compound & space group & method & remark & result \\
\hline
trigonal Sr$_3$ZnTa$_2$O$_9$ & #164 & DFT (r2SCAN) & - & magnetic moment per formula unit 0.00 μB \\
cubic Sc$_3$BSb & #221 & DFT (r2SCAN) & - & magnetic moment 0.00 μB per formula unit \\
monoclinic MgFeF$_5$ & #15 & DFT (r2SCAN) & - & net magnetic moment per formula unit 0.00 μB \\
cubic NbFe$_3$ & #221 & DFT (r2SCAN) & another spin order may be lower & magnetic moment 4.83 μB/formula unit \\
tetragonal Sm$_2$Y$_2$BiSb & #107 & DFT (r2SCAN) & 4f moments left out & total spin moment 2.79 μB/formula unit \\
cubic GdZn$_2$ & #227 & DFT (r2SCAN) & - & total spin moment 0.00 μB/formula unit \\
tetragonal GdGaSn$_2$ & #123 & DFT (r2SCAN) & - & magnetic moment 0.00 μB/formula unit \\
tetragonal Rb$_5$Pd$_2$Cl$_9$ & #139 & r²SCAN+rVV10 & - & net magnetic moment 0.00 μB per formula unit \\
monoclinic WB$_3$ & #12 & DFT (r2SCAN) & - & net magnetic moment 0.00 μB per formula unit \\
rhombohedral Ta$_2$W$_3$Mn & #166 & r²SCAN+rVV10 & another spin order may be lower & magnetic moment 2.64 μB/formula unit \\
Sc10C4O7 & P-1 & DFT (r2SCAN) & - & magnetic moment per formula unit 0.00 μB \\
Na3ScV2O8 & P-3 & DFT (r2SCAN) & - & total magnetic moment 0.00 μB/formula unit \\
tetragonal IrMn & #123 & PBEsol+SOC & - & total spin moment 0.00 μB per formula unit \\
tetragonal PbSn$_2$Ge & #122 & r²SCAN+rVV10 & - & net magnetic moment per formula unit 0.00 μB \\
tetragonal KGaPo$_2$ & #140 & DFT (r2SCAN) & - & net moment 0.00 μB per formula unit \\
trigonal LiGdCu$_2$Sb$_2$ & #164 & DFT (r2SCAN) & the magnetic order is undecided & net magnetic moment 7.01 μB per formula unit \\